Calculated properties

Q: What does rev-vdW-DF2 give for a 2D form of orthorhombic Sn2SSe in No. 26 (3 layers)?
A: The energy of cleavage is 0.49 J/m2.

Task: estimate the PBE+D3(BJ) result for a 2D form of 1T-titanium diselenide (3 layers).
Answer: energy of cleavage 0.60 J/m2

Task: estimate the PBE+D3(BJ) result for a 2D form of ε-indium monoselenide (2 layers).
Answer: energy of cleavage 0.31 J/m2

Task: estimate the PET-OMAD-S+D3(BJ) (machine-learned potential) result for a sheet of InGaS2 in R3m (4 layers).
Answer: energy of cleavage 0.48 J/m2

Task: estimate the SCAN result for a 2D form of rhombohedral GeBiSbTe4 in No. 160 (1 layer) (remark: doubtful: it includes the strain energy of another functional's geometry).
Answer: energy of cleavage 0.14 J/m2

Q: What does MACE-MPA-0+D3(BJ) (machine-learned potential) give for a 2D form of monoclinic InSb2Se4Br in No. 12 (2 layers)?
A: The energy of cleavage is 0.47 J/m2.

Q: What does PBE+D3(BJ) give for a 2D form of 1T-tantalum disulfide in No. 164 (4 layers)?
A: The energy of cleavage is 0.61 J/m2.

Task: estimate the PBE+D3(BJ) result for a sheet of WMoS3Se in Cm (2 layers).
Answer: energy of cleavage 0.58 J/m2

Q: What does optB88-vdW give for a 2D form of orthorhombic NiSBr in No. 59 (2 layers)?
A: The energy of cleavage is 0.45 J/m2.

Q: What does PET-OMat-S+D3(BJ) (machine-learned potential) give for a 2D form of hexagonal WSTe in No. 186 (1 layer)?
A: The energy of cleavage is 0.62 J/m2.

Q: What does SevenNet-0+D3(BJ) (machine-learned potential) give for a 2D form of trigonal PtS2 (platinum disulfide) in No. 164 (2 layers)?
A: The energy of cleavage is 0.63 J/m2.

Task: estimate the PBE+D3(BJ) result for a sheet of InS in P63/mmc (2 layers).
Answer: energy of cleavage 0.30 J/m2